Pd9In2Sn (space group P4/mmm)
functional: r²SCAN
worst-axis ρ0λ: 14.4 ×10⁻¹⁶ Ω m²

BaSrPd2As4 (space group Amm2)
functional: r²SCAN
worst-axis ρ0λ: 57.2 ×10⁻¹⁶ Ω m²

SrAl2Si2 (space group Pnma)
functional: r²SCAN
worst-axis ρ0λ: 598 ×10⁻¹⁶ Ω m²

Cu3Pd3Se8 (space group R-3m)
functional: r²SCAN
worst-axis ρ0λ: 23.6 ×10⁻¹⁶ Ω m²

Cu4AgZn5 (space group P4/mmm)
functional: r²SCAN
worst-axis ρ0λ: 10.1 ×10⁻¹⁶ Ω m²

cementite (iron carbide) (space group Pnma)
functional: r²SCAN
worst-axis ρ0λ: 15.7 ×10⁻¹⁶ Ω m²
current spin polarization: 58 %

Sc2HfZn3 (space group P-3m1)
functional: r²SCAN
worst-axis ρ0λ: 19.1 ×10⁻¹⁶ Ω m²

YRh3Sn2 (space group P6mm)
functional: r²SCAN
worst-axis ρ0λ: 38.9 ×10⁻¹⁶ Ω m²